Q: What does r²SCAN with hybrid band edges give for amorphous Zn₀.₇Y₀.₃O₀.₇N₀.₃ on a 4H-SiC substrate (remark: a learned potential made the glass)?
A: The hole barrier is 1.014 eV.

Q: What does HSE give for ZnGeAs₂ (zinc germanium arsenide) (P-4m2)?
A: The net moment is 0.00 μB/atom.

Q: What does r²SCAN give for a (11-24)-oriented surface of ErZnTl (P6₃/mmc) (top layer ErZnTl, then ErZnTl)?
A: The tensile surface stress averaged over directions is 0.7 N/m.

Q: What does r²SCAN give for Pd₃In (Pm-3m)?
A: The rms displacement along one axis at 298 K (Pd) is 0.085 Å and the rms displacement along one axis at 298 K (In) is 0.081 Å.

Q: What does r²SCAN give for Y3Cu4In7 (C2/m)?
A: The nearest neighbours (Cu–In) is 2.55 Å, the nearest neighbours (Cu–Cu) is 2.56 Å, the nearest neighbours (In–In) is 2.85 Å, the nearest neighbours (Y–Cu) is 3.13 Å and the nearest neighbours (Y–In) is 3.14 Å.

Task: estimate the HSE06+SOC result for the In₀.₅Ga₀.₅As₀.₃₁₂₅P₀.₆₈₇₅/Ga₀.₆₈₇₅In₀.₃₁₂₅As heterojunction on InP(001).
Answer: electron barrier from the first layer into the second -0.341 eV, hole barrier from the first layer into the second -0.217 eV, calculated first layer's gap 1.147 eV and calculated second layer's gap 0.589 eV

Q: What does r²SCAN+rVV10 give for rhombohedral Sb(0001)/orthorhombic Ta₃N₅(110)?
A: The shortest distance across is 2.67 Å and the interface dipole is -0.29 eV.

Task: estimate the r²SCAN result for MgAg4Al3 (C2/m).
Answer: mean Bader charge (Mg) 1.59 e, mean Bader charge (Ag) -1.10 e and mean Bader charge (Al) 0.94 e

Task: estimate the r²SCAN+rVV10 result for a-Zr₀.₅Bi₀.₂₅Ti₀.₂₅O₁.₈₈ (remark: a learned potential made the glass).
Answer: mean Born charge (Bi) 4.34 e, mean Born charge (O) -2.65 e, mean Born charge (Ti) 4.90 e and mean Born charge (Zr) 5.33 e

Task: estimate the HSE result for Te vacancy in AgZnGaTe3 (Cm) (site 2a at 0.5 0 0.73) (remark: further charges may be stable).
Answer: transition level above valence band (0/-2) 0.83 eV and transition level below conduction band (0/-2) 0.14 eV

Task: estimate the r²SCAN result for Na₃CrNp₂S₆ (C2/m).
Answer: hole mass (along b) 1.6 m_e, hole mass (at 4° from the normal to the bc plane) 1.9 m_e and hole mass (at 4° from c) 9.5 m_e

Task: estimate the r²SCAN result for La₂Ti₃O₉ (I23).
Answer: nearest neighbours (Ti–O) 1.92 Å and nearest neighbours (La–O) 2.49 Å